crystal & symmetry & theory & result \\
\hline
Ti2CuZnSi2 & Pmn2_1 & r2SCAN & unit cell volume (Z = 2) 168.1 Å³ \\
scheelite SrWO4 & I41/a & PBEsol & volume of the unit cell 345.3 Å³; number of formula units Z 4 \\
Sc2V2CoCu & P4/mmm & PET-OMat-S (machine-learned potential) & volume of the conventional unit cell (Z = 1) 93.56 Å³ \\
NaWO3 & Pm-3m & optB86b-vdW & unit cell volume (Z = 1) 59.32 Å³ \\